compound	system	method	remark	result
amorphous O$_{0.6364}$La$_{0.1818}$Si$_{0.1818}$	point defect Si$_{\mathrm{O}}$, mean of the individual site values	HSE06	this method failed its lab check; a learned potential made the glass	effective correlation energy U (charge +1) -0.63 eV; effective correlation energy U (charge 0) 1.38 eV; effective correlation energy U (charge -1) -0.59 eV
amorphous GeO2	interstitial Ag, mean over sites	HSE06	this method failed its lab check; a learned potential made the glass	effective correlation energy U (charge +1) 4.71 eV; effective correlation energy U (charge 0) -0.98 eV
amorphous O$_{0.6}$Y$_{0.4}$	point defect N$_{\mathrm{O}}$, mean of the individual site values	HSE06	this method failed its lab check; a learned potential made the glass	effective correlation energy U (charge 0) -0.22 eV
amorphous O$_{0.6667}$Ti$_{0.3333}$	point defect Cu$_{\mathrm{i}}$, mean of the individual site values	HSE06	this method failed its lab check; a learned potential made the glass	effective correlation energy U (charge +2) 1.52 eV